DFT results

With rVV10, we obtain for VTe2 (P-3m1) (remark: other calculations of this phase find no net moment) a net moment of 1.19 μB per formula unit.
With r2SCAN meta-GGA, we obtain for RuNi2Sc6 (Immm) a total spin moment of 0.58 μB/formula unit.
Calculations on Pt4NiMn3 (Cmmm) with r2SCAN meta-GGA yield a magnetic moment of 5.29 μB per formula unit.
With r2SCAN+rVV10, we obtain for VZr2Se6 (R-3) (remark: another spin order may be lower) a magnetic moment per formula unit of 1.14 μB.
With r2SCAN+U, we obtain for CrScO3 (Pnma) a total spin moment of 0.00 μB per formula unit.
With DFT-LDA, we obtain for Au2MnMg (Fm-3m) a net magnetic moment of 3.89 μB/formula unit.
Calculations on shandite Pb2Ni3S2 with r2SCAN meta-GGA yield a net magnetic moment of 0.00 μB/formula unit.
Calculations on Ni2Fe3 (P-3m1) with DFT (PBEsol) (remark: another spin order may be lower) yield a net magnetic moment of 9.63 μB/formula unit.
With DFT (PBE), we obtain for Pd9In (P4/mmm) a net moment per formula unit of 0.00 μB.
With PBEsol+SOC, we obtain for NiRb2Cl5 (I4mm) a magnetic moment of 1.00 μB/formula unit.
Calculations on α-Mg2SiO4 with r2SCAN meta-GGA yield a magnetic moment of 0.00 μB per formula unit.
Calculations on ThDySbO2 (P4/nmm) with r2SCAN meta-GGA (remark: 4f moments left out) yield a net magnetic moment of 0.00 μB/formula unit.
With r2SCAN+U, we obtain for PdFeTeO6 (P42nm) a magnetic moment of 4.00 μB per formula unit.
Calculations on In2Ba3O5Cl2 (I4/mmm) with r2SCAN meta-GGA yield a magnetic moment of 0.00 μB per formula unit.
Calculations on CrVN2 (P-3m1) with revTPSS yield a net magnetic moment of 0.00 μB/formula unit.
Calculations on Ni4Pt (I4/m) with DFT (PBEsol) yield a net moment per formula unit of 2.92 μB.
With DFT (PBE), we obtain for half-Heusler PtMnSb a total magnetic moment per formula unit of 4.03 μB.
Calculations on Cd2Sn2As3P (C2) with HSE06+D3 yield a total magnetic moment per formula unit of 0.00 μB.
Calculations on SnZr2O2Se4 (P-3m1) with r2SCAN+rVV10 yield a total spin moment per formula unit of 0.00 μB.
With r2SCAN+rVV10, we obtain for Ag2Te (P212121) a magnetic moment of 0.00 μB per formula unit.
With DFT (PBEsol), we obtain for GaGdMg (P-62m) (remark: other calculations of this phase find no net moment) a net magnetic moment per formula unit of 7.03 μB.
Calculations on Al3Co4Ge (Pmmm) with HSEsol (remark: other calculations of this phase find no net moment) yield a magnetic moment of 2.44 μB/formula unit.
Calculations on FeCN2 (Cmcm) with HSEsol yield a total magnetic moment of 0.00 μB/formula unit.
Calculations on L12 Pt3Fe with TASK (remark: not the ground state) yield a net magnetic moment of 4.91 μB/formula unit.